tetragonal HfNiAu(110) surface (space group I4mm) (spin-restricted) was studied in r2SCAN, where its work function Φ equals 4.5 eV.